Crystal & Space group & Functional & Conventional cell volume [Å³] & Number of atoms in the cell & Volume per atom [Å³] \\
\hline
orthorhombic AlCu2 & Cmmm, #65 & r²SCAN & 148.3 & 12 & 12.36 \\